DFT results

GGA-PBEsol predicts that the Ni-Pd-Au-In compound NiPdAu2In8 (I4/mmm, tetragonal) has a cell volume V of 520.3 Å³, a number of formula units Z of 2 and a volume per atom of 21.68 Å³.
r2SCAN+rVV10 gives the potassium lanthanum telluride KLaTe2 (P-3m1, trigonal) a cell volume V (4 atoms) of 156.2 Å³.